According to r2SCAN meta-GGA, GaMg3Ni2 (Fd-3m) has an ωp of 4.3 eV, an rms Fermi velocity of 0.53 ×10⁶ m/s, a total density of states at EF (spin up + spin down) of 0.39 per eV per atom, a total e–ph coupling constant of 0.19, a λtr of 0.19 and an energy below which phonons contribute 50% of the transport coupling constant λtr of 19 meV.
At the r2SCAN meta-GGA level, GeOsSc (P-62m) shows an ωp of 2.5 eV, an rms Fermi velocity of 0.43 ×10⁶ m/s, a total density of states at EF (spin up + spin down) of 0.22 per eV per atom, a total e–ph coupling constant of 0.35, a λtr of 0.55 and an energy below which phonons contribute 50% of the transport coupling constant λtr of 15 meV.
According to r2SCAN meta-GGA, filled skutterudite Ge12LaPt4 has an ωp of 3.6 eV, an rms Fermi velocity of 0.37 ×10⁶ m/s, a total density of states at EF (spin up + spin down) of 0.71 per eV per atom, a total e–ph coupling constant of 1.24, a λtr of 1.21 and an energy below which phonons contribute 50% of the transport coupling constant λtr of 13 meV.
According to PBEsol with spin–orbit coupling, CuNiSb2 (P-3m1) has an ωp (E ∥ a) of 6.6 eV and an ωp (E ∥ c) of 5.2 eV.
According to r2SCAN meta-GGA, Ga6NZr10 (P-31m) has an ωp of 2.5 eV, an rms Fermi velocity of 0.22 ×10⁶ m/s, an Allen–Dynes logarithmically averaged phonon energy of 13 meV, a root-mean-square phonon energy ħω_2 weighted by electron–phonon coupling of 17 meV, a λ⟨ω²⟩ of 250 meV² and a phonon energy at 50% of the integrated e-ph coupling strength λ of 13 meV.
At the PBEsol with spin–orbit coupling level, Al3Au4 (I4/mmm) shows an ωp of 4.5 eV, an rms Fermi velocity of 0.95 ×10⁶ m/s, an Allen–Dynes logarithmically averaged phonon energy of 7.0 meV, a root-mean-square phonon energy ħω_2 weighted by electron–phonon coupling of 14 meV, a λ⟨ω²⟩ of 65 meV² and a phonon energy at 50% of the integrated e-ph coupling strength λ of 5.5 meV.
At the r2SCAN meta-GGA level, BNZr4 (Imma) shows an ωp of 2.6 eV, an rms Fermi velocity of 0.37 ×10⁶ m/s, an Allen–Dynes logarithmically averaged phonon energy of 23 meV, a root-mean-square phonon energy ħω_2 weighted by electron–phonon coupling of 34 meV, a λ⟨ω²⟩ of 230 meV² and a phonon energy at 50% of the integrated e-ph coupling strength λ of 21 meV.
According to r2SCAN meta-GGA, Ni3P (Cmcm) has an ωp of 4.1 eV, an rms Fermi velocity of 0.42 ×10⁶ m/s, an Allen–Dynes logarithmically averaged phonon energy of 21 meV, a root-mean-square phonon energy ħω_2 weighted by electron–phonon coupling of 26 meV, a λ⟨ω²⟩ of 110 meV² and a phonon energy at 50% of the integrated e-ph coupling strength λ of 20 meV.
According to r2SCAN meta-GGA, Pt3Sn4 (R-3m) has an ωp (E ∥ a) of 6.7 eV and an ωp (E ∥ c) of 4.6 eV.
At the PBEsol with spin–orbit coupling level, Ga4Ir4Sr3 (I-43m) shows an ωp of 2.1 eV, an rms Fermi velocity of 0.23 ×10⁶ m/s, a total density of states at EF (spin up + spin down) of 0.66 per eV per atom, a λtr of 0.49, an energy below which phonons contribute 50% of the transport coupling constant λtr of 13 meV and a ħω_ph at 50% of cumulative ρ(77 K) of 11 meV.
At the r2SCAN meta-GGA level, Mg3Pd4Zn (I4/mmm) shows an ωp of 6.8 eV, an rms Fermi velocity of 1.09 ×10⁶ m/s, an Allen–Dynes logarithmically averaged phonon energy of 14 meV, a root-mean-square phonon energy ħω_2 weighted by electron–phonon coupling of 19 meV, a λ⟨ω²⟩ of 53 meV² and a phonon energy at 50% of the integrated e-ph coupling strength λ of 14 meV.
According to r2SCAN meta-GGA, Y2VRu3 (P63/mmc) has an ωp (E ∥ a) of 2.6 eV and an ωp (E ∥ c) of 2.7 eV.